First-principles data

[MACE-MPA-0 (machine-learned potential)] CdHgSSe (P3m1, No. 156): volume of the unit cell (4 atoms) = 114.5 Å³, volume per atom = 28.63 Å³
[MACE-MPA-0 (machine-learned potential)] Sc2TaVO8 (I-4, No. 82): unit-cell volume (Z = 2) = 268.2 Å³
[r²SCAN+SOC] CaZnSi (C2/m): cell volume V (12 atoms) = 235.4 Å³, volume per atom = 19.61 Å³
[r2SCAN] ordered ZnTe0.2Se0.8 (I-4, No. 82): cell volume = 476.4 Å³, number of atoms in the cell = 20
[r2SCAN] Ti2CoIr (Fm-3m): cell volume V = 227.8 Å³, number of atoms in the cell = 16, volume per atom = 14.24 Å³
[r2SCAN] Sr3MnGe4As2 (P-3m1, No. 164): volume of the unit cell (Z = 2) = 525.6 Å³, volume per atom = 26.28 Å³
[rVV10] Mo2SSeTe2 (Cm, No. 8): unit cell volume = 278.5 Å³, number of atoms in the cell = 12
[r²SCAN+rVV10] SiS2F12 (Pnnm, No. 58): cell volume = 392.7 Å³, number of atoms in the cell = 30, volume per atom = 13.09 Å³
[r2SCAN] Nb2CP (P6_3/mmc, No. 194): volume of the unit cell (8 atoms) = 109.3 Å³
[PBE] In2AlP2Sb (I-4m2, No. 119): unit-cell volume (Z = 2) = 326.5 Å³, volume per atom = 27.21 Å³
[LDA] AlBNAs (R3m, No. 160): volume of the conventional unit cell (hexagonal axes) = 146.1 Å³, number of formula units Z = 3, volume per atom = 12.18 Å³
[PBEsol] AgHg2AlS4 (I-42m): volume of the conventional unit cell (Z = 2) = 367.9 Å³, volume per atom = 23.00 Å³
[HSE06] Au2Ge2BiSb (Pm, No. 6) (remark: doubtful: it relaxed to a cell whose proportions differ from the given one's by over 8%): unit cell volume (6 atoms) = 136.1 Å³, volume per atom = 22.69 Å³
[r2SCAN] Na2LaSbTe4 (P2/m, No. 10): volume of the unit cell = 267.6 Å³, number of atoms in the cell = 8
[r²SCAN+D3(BJ)] ZrSn3Se8 (P-3m1, No. 164): unit cell volume = 314.5 Å³, number of atoms in the cell = 12, volume per atom = 26.21 Å³
[r²SCAN+rVV10] AlB2N3 (R32, No. 155): volume of the unit cell (hexagonal axes, 36 atoms) = 357.6 Å³, volume per atom = 9.934 Å³
[r2SCAN] H-LaBO3 (P2_1/m, No. 11): unit cell volume (10 atoms) = 128.6 Å³
[PBEsol] CeIrCoSi2 (F222): cell volume (60 atoms) = 939.2 Å³
[PET-OMAD-S (machine-learned potential)] Au3Si (I4/mcm, No. 140): unit cell volume (Z = 4) = 264.0 Å³
[r2SCAN] CaZnSnF6 (P312): cell volume (Z = 1) = 137.4 Å³
[r2SCAN] RhAs (Pnma, No. 62): volume of the conventional unit cell (8 atoms) = 125.1 Å³, volume per atom = 15.64 Å³
[PBE] CaHfH6 (R-3m, No. 166): conventional cell volume (hexagonal axes, 24 atoms) = 183.2 Å³
[r²SCAN+U] Ti4O3F9 (C2, No. 5): cell volume (32 atoms) = 435.5 Å³, volume per atom = 13.61 Å³
[PBEsol] MoSe2 (Pnnm, No. 58): volume of the conventional unit cell (6 atoms) = 112.0 Å³, volume per atom = 18.67 Å³